When zinc germanium nitride (ZnGeN2) (space group #166) is calculated with PET-MAD-S 1.6+D3(BJ) (machine-learned potential), the lowest optical phonon at the zone centre (negative if imaginary) is 108.0 cm⁻¹. We ran PBEsol on antifluorite rubidium selenide (space group #225) and found that its lowest optical phonon at the zone centre (negative if imaginary) is 77.88 cm⁻¹. When WC-type zirconium monosulfide is calculated with optB88-vdW, the lowest optical phonon at the zone centre (negative if imaginary) is 299.4 cm⁻¹. We ran MACE-MPA-0 (machine-learned potential) on LiAlSi (space group F-43m) (+2% biaxial strain in the (110) plane, other dimensions held) and found that its lowest optical phonon at the zone centre (negative if imaginary) is 290.8 cm⁻¹. We ran SevenNet-l3i5 (machine-learned potential) on α-diplatinum silicide (remark: doubtful: this method may have relaxed the cell to another structure than the given one) and found that its lowest optical phonon at the zone centre (negative if imaginary) is 127.3 cm⁻¹. When NiAs-type scandium monotelluride (space group #194) (+1.2% uniaxial deformation along [0001]) is calculated with r2SCAN, the lowest optical phonon at the zone centre (negative if imaginary) is 118.3 cm⁻¹. We ran PBEsol on MoTi2CN2 (space group #139) and found that its lowest optical phonon at the zone centre (negative if imaginary) is 161.3 cm⁻¹. When B2 ruthenium aluminide (space group #221) (+1% uniaxial deformation along [111]) is calculated with PET-OMAD-S (machine-learned potential), the lowest optical phonon at the zone centre (negative if imaginary) is 302.3 cm⁻¹.